Calculated properties

Formula & Space group & Functional & Result \\
\hline
Bi2Se3 (bismuth triselenide) & #62 & PBE+D3(BJ) & conventional cell volume 547.3 Å³; number of atoms in the cell 20 \\
Al2SiS & #122 & DFT-r2SCAN & conventional cell volume (16 atoms) 345.1 Å³; volume per atom 21.57 Å³ \\